Calculated properties

According to r2SCAN, Al3Au2La in P6/mmm, no. 191 has a position of the reflectivity dip of 620 nm and a reflectance at the dip of 57 %.
According to r2SCAN with HSE06 band edges, Se vacancy in Zn2SeS in R3m (in the growth that favours it most) has a formation energy E_f of the defect with charge +2 for a Fermi level at the top of the valence band of -0.42 eV, a formation energy E_f of the defect with charge +1 for a Fermi level at the top of the valence band of 1.25 eV, a formation energy E_f of the defect with charge -1 for a Fermi level at the top of the valence band of 4.54 eV and a formation energy E_f of the defect with charge -2 for a Fermi level at the top of the valence band of 6.81 eV.
At the r2SCAN level, AlZnTi4N2 in P-6m2, no. 187 shows a Ti 3d electron count per atom (filled states) of 2.8, a mean energy of the filled titanium 3d states measured from the Fermi level of -2.40 eV, a Zn 3d electron count per atom (filled states) of 9.9, a mean energy of the filled zinc 3d states measured from the Fermi level of -7.02 eV, an Al 3p electron count per atom (filled states) of 2.4 and a mean energy of the filled aluminum 3p states measured from the Fermi level of -2.93 eV.
According to r2SCAN+rVV10, with independent particles, Ni2ErP2 in I4/mmm, no. 139 has an imaginary part of the film's refractive index at 365 nm of 2.20 and a film n at 365 nm of 2.61.